First-principles data

We ran HSE06 with spin–orbit coupling on In4As3P [Pmm2, #25] and found that its Seebeck coefficient S_a of the undoped material at 600 K is -366 uV/K, its Seebeck coefficient S_a of the undoped material at 900 K is -232 uV/K, its undoped c-axis Seebeck coefficient at 600 K is -394 uV/K and its undoped c-axis Seebeck coefficient at 900 K is -251 uV/K.
We ran HSE06 with spin–orbit coupling on CdCu2GeSe2S2 [C2, #5] and found that its undoped Seebeck coefficient along the best-conducting direction at 600 K is -533 uV/K, its undoped Seebeck coefficient along the best-conducting direction at 900 K is -380 uV/K, its thermopower S at 600 K (undoped, direction of second-highest electrical conductivity) is -604 uV/K, its thermopower S at 900 K (undoped, direction of second-highest electrical conductivity) is -382 uV/K, its Seebeck coefficient S of the undoped material at 600 K along the principal axis of lowest conductivity is -741 uV/K and its Seebeck coefficient S of the undoped material at 900 K along the principal axis of lowest conductivity is -442 uV/K.
When ZnCaSrN2 [I4mm, #107] is calculated with HSE06 with spin–orbit coupling, the undoped Seebeck coefficient at 900 K is -75 uV/K.
We ran r2SCAN with spin–orbit coupling on Nb3B2 [P4/mbm, #127] (remark: The undoped crystal's own electrons and holes change the coefficient by 10 μV/K or more up to 10²¹ per cm³ at 300 K, up to 10²¹ at 600 K and up to 10²¹ at 900 K, and the second set's often at heavier doping and lower temperature too. Those values hang on the overlap, and on giving electrons and holes the same relaxation time. r2SCAN can close a real gap) and found that its undoped Seebeck coefficient at 300 K is 5 uV/K, its undoped Seebeck coefficient at 600 K is 8 uV/K and its undoped Seebeck coefficient at 900 K is 11 uV/K.
We ran r2SCAN with spin–orbit coupling on HgAg2SiSe2S2 [Fmm2, #42] (remark: The undoped crystal's own electrons and holes change the coefficient by 10 μV/K or more up to 10¹⁸ per cm³ at 600 K and up to 10¹⁹ at 900 K, and the second set's often at heavier doping and lower temperature too. Those values, of which some even have their sign reversed, hang on the gap, and on giving electrons and holes the same relaxation time. r2SCAN usually makes a gap too narrow. HSE06 gives these bands a gap of 1.08 eV) and found that its Seebeck coefficient S_a of the undoped material at 300 K is -238 uV/K, its Seebeck coefficient S_a of the undoped material at 600 K is -98 uV/K, its Seebeck coefficient S_a of the undoped material at 900 K is -64 uV/K, its Seebeck coefficient S_b of the undoped material at 300 K is -626 uV/K, its Seebeck coefficient S_b of the undoped material at 600 K is -334 uV/K and its Seebeck coefficient S_b of the undoped material at 900 K is -250 uV/K.
When BaCaZnTe3 [Cmcm] is calculated with HSE06 with spin–orbit coupling, the Seebeck coefficient S_a of the undoped material at 900 K is -581 uV/K and the Seebeck coefficient S_b of the undoped material at 900 K is -131 uV/K.
When GaAg2BO4 [I-4, #82] is calculated with r2SCAN with spin–orbit coupling (remark: The undoped crystal's own electrons and holes change the coefficient by 10 μV/K or more up to 10¹⁸ per cm³ at 600 K and up to 10¹⁹ at 900 K, and the second set's often at heavier doping and lower temperature too. Those values, of which some even have their sign reversed, hang on the gap, and on giving electrons and holes the same relaxation time. r2SCAN usually makes a gap too narrow. HSE06 gives these bands a gap of 2.03 eV), the undoped Seebeck coefficient at 600 K is -610 uV/K and the undoped Seebeck coefficient at 900 K is -413 uV/K.
We ran r2SCAN with spin–orbit coupling on TiNiGe [Pnma] (remark: The undoped crystal's own electrons and holes change the coefficient by 10 μV/K or more up to 10²¹ per cm³ at 300 K, up to 10²¹ at 600 K and up to 10²¹ at 900 K, and the second set's often at heavier doping and lower temperature too. Those values, of which some even have their sign reversed, hang on the overlap, and on giving electrons and holes the same relaxation time. HSE06 gives these bands no gap) and found that its undoped Seebeck coefficient at 300 K is -27 uV/K, its undoped Seebeck coefficient at 600 K is -33 uV/K and its undoped Seebeck coefficient at 900 K is -34 uV/K.
We ran r2SCAN with spin–orbit coupling on Rh2Th [P6_3/mmc, #194] (remark: The undoped crystal's own electrons and holes change the coefficient by 10 μV/K or more up to 10²¹ per cm³ at 300 K, up to 10²¹ at 600 K and up to 10²¹ at 900 K, and the second set's often at heavier doping and lower temperature too. Those values, of which some even have their sign reversed, hang on the overlap, and on giving electrons and holes the same relaxation time. HSE06 gives these bands no gap) and found that its Seebeck coefficient S_a of the undoped material at 300 K is 0 uV/K, its Seebeck coefficient S_a of the undoped material at 600 K is 0 uV/K, its Seebeck coefficient S_a of the undoped material at 900 K is -6 uV/K, its undoped c-axis Seebeck coefficient at 300 K is -21 uV/K, its undoped c-axis Seebeck coefficient at 600 K is -20 uV/K and its undoped c-axis Seebeck coefficient at 900 K is -6 uV/K.
When Mg4SnGe [R-3m] is calculated with HSE06 with spin–orbit coupling, the Seebeck coefficient S_a of the undoped material at 300 K is -19 uV/K, the Seebeck coefficient S_a of the undoped material at 600 K is -50 uV/K, the Seebeck coefficient S_a of the undoped material at 900 K is -64 uV/K, the undoped c-axis Seebeck coefficient at 300 K is -216 uV/K, the undoped c-axis Seebeck coefficient at 600 K is -163 uV/K and the undoped c-axis Seebeck coefficient at 900 K is -152 uV/K.
When chalcopyrite SnMgSb2 is calculated with HSE06 with spin–orbit coupling, the Seebeck coefficient S_a of the undoped material at 600 K is -379 uV/K, the Seebeck coefficient S_a of the undoped material at 900 K is -208 uV/K, the undoped c-axis Seebeck coefficient at 600 K is -306 uV/K and the undoped c-axis Seebeck coefficient at 900 K is -126 uV/K.
When GaInAg2Te2Se2 [C2, #5] is calculated with HSE06 with spin–orbit coupling, the undoped Seebeck coefficient along the best-conducting direction at 600 K is -598 uV/K, the undoped Seebeck coefficient along the best-conducting direction at 900 K is -406 uV/K, the thermopower S at 600 K (undoped, direction of second-highest electrical conductivity) is -620 uV/K, the thermopower S at 900 K (undoped, direction of second-highest electrical conductivity) is -418 uV/K, the Seebeck coefficient S of the undoped material at 600 K along the principal axis of lowest conductivity is -609 uV/K and the Seebeck coefficient S of the undoped material at 900 K along the principal axis of lowest conductivity is -401 uV/K.